Mo2N2SiV (P4mm) / DFT (r2SCAN) / V/N: 11.3 A^3/atom